triclinic Cu2TaNb3O11 (P-1) by r²SCAN+U => unit cell volume 421.3 Å³, number of atoms in the cell 34
monoclinic Ir3PtSn4 (P21/c) by r2SCAN => cell volume (32 atoms) 628.2 Å³
argutite (GeO2) by PBEsol => unit cell volume (Z = 2) 56.55 Å³
tetragonal Sc4Rh (I4/m) by r2SCAN => cell volume V (10 atoms) 216.0 Å³
trigonal SiGe7 (P3m1) by SCAN => cell volume 180.0 Å³, number of formula units Z 1
monoclinic Pd2GeSi (P21/m) by MACE-MPA-0 (machine-learned potential) => unit cell volume 124.3 Å³, number of formula units Z 2
rhombohedral TiNb3Co7Cu (R3m) by PBEsol => unit cell volume (hexagonal axes) 439.0 Å³, number of atoms in the cell 36
SnGe4CSi2 (P1) by r2SCAN => cell volume V (Z = 1) 158.9 Å³, volume per atom 19.86 Å³
trigonal ordered Sc0.5Ga0.5N (P3m1) by RPBE => unit cell volume (4 atoms) 53.83 Å³
trigonal HfZr2VS8 (P3m1) by rev-vdW-DF2 => cell volume 251.6 Å³, number of atoms in the cell 12
Tl2CdGeS4 (I-42m) by r2SCAN => unit cell volume 403.3 Å³, number of atoms in the cell 16
lithium niobate-type ZnGeO3 by WC => cell volume (hexagonal axes) 288.1 Å³, number of formula units Z 6